DFT results

compound; symmetry; case; method; remark; result
WPdPt14; P4/mmm; -; r²SCAN; -; volume 15.2 Å³/atom
Ba3SrAg4Se6; Cm; -1% biaxial strain in the (100) plane; HSE06; -; "longest distance from Sr to its first shell of neighbours 3.202 Å; strain normal to the (100) plane 0.882 %"
Cr(PO4)F; C2/c; at 600 K; r2SCAN+U; -; "frequency below which heat is carried in 100 nm grains (50%) 108 cm-1; frequency below which heat is carried in 100 nm grains (90%) 369 cm-1"
orthorhombic Fe₃O₂(BO₃); Pbam; -; r2SCAN+U; -; Curie Weiss temperature -187 K
trigonal Cu₂ScGaO₄; P3̄m1; hole transport; HSE06 with spin–orbit coupling; -; "highest power factor over relaxation time (300 K) 43 ×10¹⁰ W/(m K² s); highest power factor over relaxation time (600 K) 75 ×10¹⁰ W/(m K² s); highest power factor over relaxation time (900 K) 94 ×10¹⁰ W/(m K² s)"
orthorhombic CdZnSeS; I2₁2₁2₁; -; r2SCAN+rVV10; -; formation energy -0.82 eV/atom
hexagonal In₃Ga₃Sn; P6₃/m; -; r²SCAN; -; "width of hyperbolic range 0.00 eV; mean interband ε2 from 800 to 2500 nm 91"
orthorhombic Be₂CdSe₂Te; Cmc2₁; -; r²SCAN; without LO-TO splitting; highest zone-center phonon frequency 501 cm-1
tetragonal LaMg₈Al₄; I4/mmm; -; r²SCAN; -; "quadrupole coupling size (Al) 2.55 MHz; highest NQR line (Al) 0.739 MHz"
Mn4AuGaN2; P-6m2; -; r²SCAN; -; "mean Bader charge (Mn) 1.08 e; mean Bader charge (Au) -0.71 e; mean Bader charge (Ga) -0.41 e; mean Bader charge (N) -1.60 e"
EuScAs; I4/mmm; 151Eu Mössbauer spectrum; r²SCAN; -; "isomer shift against EuF3 (Eu) -8.9 mm/s; quadrupole coupling (Eu) -2.73 mm/s; field gradient Vzz (Eu) -2.17 ×10²¹ V/m²; field gradient's asymmetry (Eu) 0.00"
ScAu/InGaP₂(001) Schottky contact; -; -; r2SCAN with HSE06 band edges; this method failed its lab check; "electron barrier 0.70 eV; hole barrier 1.04 eV"
tetragonal EuThV₂O₈; I4̄m2; -; r²SCAN; -; net magnetic moment 0.58 μB/atom
trigonal NaCe₂Br₆; P3̄1m; -; r2SCAN+U; -; magnetisation 0.11 T
monoclinic Sr₂P₂S₆; P2₁/c; Br_S center, 4e (0.36, 0.5, 0.26); r2SCAN with HSE06 band edges; -; "unpaired electrons (charge +1) 0.00; unpaired electrons (charge 0) 1; unpaired electrons (charge -1) 0.00"
triclinic Fe₂GeO₅; P1̄; -; r2SCAN+U and HSE06; -; "strongest infrared line 724 cm-1; strongest infrared line's intensity 578 km/mol; total infrared intensity 7281 km/mol; highest polar longitudinal frequency 851 cm-1"